Simulation summary

hexagonal V2Ti3Si3 in P6_3/mcm; DFT-r2SCAN; ρλ along the worst axis: 50.4 ×10⁻¹⁶ Ω m²
hexagonal Ga3Ni2Sc in P6/mmm; DFT-r2SCAN; ρλ along the worst axis: 13.1 ×10⁻¹⁶ Ω m²
monoclinic Ga3ZnBa2 in Cm; DFT-r2SCAN; ρλ along the worst axis: 27.6 ×10⁻¹⁶ Ω m²
CaCu9Sn2 in P4/mbm; DFT-r2SCAN; ρλ along the worst axis: 23.6 ×10⁻¹⁶ Ω m²